When the (11-20) surface of Zn2MgP2 (space group #164) (d_slab = 9.8 Å) is calculated with HISS, the theoretical smallest direct gap is 1.688 eV.

When W3MoS7Te (space group #156) is calculated with HSE06+D3(BJ), the theoretical smallest direct gap is 1.342 eV and the hole mass (harmonic mean over directions) is 1.075 m_e.

When Al3PAsSb (space group #21) (in the unit cell of Ga3PAsSb) is calculated with PBEsol, the theoretical smallest direct gap is 0.780 eV.

When PbBaTe2 (space group #166) is calculated with evGW0@r²SCAN, the theoretical smallest direct gap is 2.394 eV.